{"compound": "Tb3Cu3Sb4", "space_group": "No. 220", "system": "Tb vacancy (V_Tb)", "method": "HSE06", "remark": "4f levels left out", "acceptor ionization energy (0/-) [eV]": 0.01, "trap depth Ec − Et (0/-) [eV]": 0.56, "trap level Et − Ev (-/2-) [eV]": 0.05, "trap depth Ec − Et (-/2-) [eV]": 0.52, "trap level Et − Ev (2-/3-) [eV]": 0.12, "trap depth Ec − Et (2-/3-) [eV]": 0.46}
{"compound": "LaCuIn4", "space_group": "No. 63", "method": "r2SCAN", "average volume per atom [Å3/atom]": 23.8}
{"compound": "CaLa4Cu6S10", "space_group": "No. 2", "system": "CB electrons", "method": "r2SCAN with spin–orbit coupling", "thermopower at 600 K for a doping level of 1e+18 cm⁻³ [μV/K]": -722, "thermopower at 600 K for a doping level of 1e+19 cm⁻³ [μV/K]": -524, "thermopower at 600 K for a doping level of 1e+20 cm⁻³ [μV/K]": -328, "thermopower at 600 K for a doping level of 1e+21 cm⁻³ [μV/K]": -144}
{"compound": "Cd2TeS", "space_group": "R3m", "system": "at 300 K", "method": "r2SCAN+rVV10", "phonon frequency below which 50% of the heat is carried for a grain size of 100 nm [cm⁻¹]": 37, "phonon frequency below which 90% of the heat is carried for a grain size of 100 nm [cm⁻¹]": 90}
{"compound": "In2Al3P5", "space_group": "No. 44", "method": "GFN1-xTB (tight binding)", "lowest zone-center optical phonon frequency (negative if imaginary) [cm⁻¹]": 51.78}
{"compound": "V6Mo3MnCr2", "space_group": "Cmmm", "method": "vdW-DF2", "average volume per atom [Å3/atom]": 14.1}
{"compound": "Cu2GaCl6", "space_group": "P-1", "method": "r2SCAN+rVV10", "magnetic moment [μ_B/atom]": 0.00}
{"compound": "Ba3Al2N4", "space_group": "Pnna", "method": "r2SCAN", "hole mass parallel to the c-axis [m_0]": 1.1, "hole effective mass along a [m_0]": 1.6, "effective hole mass parallel to b [m_0]": 7.2}
{"compound": "Sr3RuIO9", "space_group": "No. 148", "method": "r2SCAN", "calculated band-gap energy [eV]": 0.25}
{"compound": "LaCo2(11-20) surface", "space_group": "No. 191", "system": "film thickness 3.9 Å", "method": "HSE06", "remark": "doubtful: it includes the strain energy of another functional's geometry", "surface formation energy [J m⁻²]": 1.03}
{"compound": "La6SbSe2S3", "space_group": "C2/m", "method": "r2SCAN+rVV10", "worst-axis ρ0λ [×10⁻¹⁶ Ω m²]": 34.6}
{"compound": "CeSb5", "space_group": "No. 12", "method": "PET-OMat-S (machine-learned potential)", "average volume per atom [Å3/atom]": 27.9}
{"compound": "PN2H", "space_group": "P2/c", "method": "r2SCAN", "average electron effective mass [m_0]": 1.30}
{"compound": "Ba2Pt6AlSi", "space_group": "R-3m", "method": "r2SCAN", "electron occupation of the 5p subshell per barium atom": 6.0, "occupied Ba 5p band center relative to the Fermi level [eV]": -13.54, "electron occupation of the 5d subshell per platinum atom": 9.2, "occupied Pt 5d band center relative to the Fermi level [eV]": -3.26, "electron occupation of the 3p subshell per aluminum atom": 2.4, "occupied Al 3p band center relative to the Fermi level [eV]": -3.36}
{"compound": "Am4Pd3Au", "space_group": "No. 25", "method": "r2SCAN", "mean Am Bader volume [Å³]": 23.7, "mean Pd Bader volume [Å³]": 24.9, "mean Au Bader volume [Å³]": 27.2}
{"compound": "Zn4CrSe5", "space_group": "Cm", "method": "r2SCAN", "worst-axis ρ0λ [×10⁻¹⁶ Ω m²]": 210, "transport spin polarization Pt [%]": 100}
{"compound": "YAl3C3", "space_group": "No. 194", "method": "HSE06 with spin–orbit coupling", "ni at room temperature [cm⁻³]": 1.2e+14, "ni at 600 K [cm⁻³]": 1.2e+17, "ni at 900 K [cm⁻³]": 1.7e+18}
{"compound": "Mn3Fe2Cr(PO4)6", "space_group": "No. 1", "method": "r2SCAN+U", "mean Mn Bader volume [Å³]": 7.4, "mean Fe Bader volume [Å³]": 9.9, "mean Cr Bader volume [Å³]": 7.5, "mean P Bader volume [Å³]": 2.8, "mean O Bader volume [Å³]": 14.8}
{"compound": "SrAgTeF", "space_group": "No. 129", "method": "r2SCAN", "frequency of the highest polar LO mode [cm⁻¹]": 340}
{"compound": "Hg2CdZnS4", "space_group": "No. 121", "system": "Li incorporated on the Cd sublattice (Li_Cd)", "method": "HSE06", "trap level Et − Ev (+/-) [eV]": 0.39, "trap depth Ec − Et (+/-) [eV]": 0.98}
{"compound": "KTiPSe5", "space_group": "No. 12", "method": "r2SCAN with spin–orbit coupling", "remark": "The undoped crystal's own electrons and holes change the coefficient by 10 μV/K or more up to 10¹⁹ per cm³ at 900 K, and the second set's often at heavier doping and lower temperature too. Those values hang on the gap, and on giving electrons and holes the same relaxation time. r2SCAN usually makes a gap too narrow. HSE06 gives these bands a gap of 1.63 eV", "intrinsic S at T = 600 K (DOS scattering model) [μV/K]": -181, "intrinsic S at T = 900 K (DOS scattering model) [μV/K]": -183}
{"compound": "Hf3Au4Sn4", "space_group": "No. 121", "method": "r2SCAN", "in-plane (ab) electron effective mass [m_0]": 0.88, "electron effective mass along [001] [m_0]": 0.31}
{"compound": "Rb2AgAuH6", "space_group": "No. 139", "method": "PBEsol", "remark": "without LO-TO splitting", "ω_max(Γ) [cm⁻¹]": 1823}
{"compound": "MnCr2SbO8", "space_group": "No. 65", "method": "r2SCAN+U", "volume-normalised absorption cross-section of a small spherical particle in water over 400–700 nm [μm²/μm³]": 4.2, "volume-normalised absorption cross-section of a small spherical particle in water over 700–1350 nm [μm²/μm³]": 4.0}